Computed values

Task: estimate the DFT-r2SCAN result for body-centered cubic elemental barium ((001) in-plane biaxial strain of +1.5%).
Answer: density of states N(E) averaged over approximately EF ± 0.2 eV 1.274 states/eV per atom, mean Fermi velocity ⟨vF⟩ 3.809 10⁵ m/s, isotropically averaged Drude plasma energy 2.825 eV, free-carrier plasma energy in the ab plane 2.846 eV, ωp ∥ c 2.782 eV and orientation-averaged ρλ product 26.38 10⁻¹⁶ Ω m²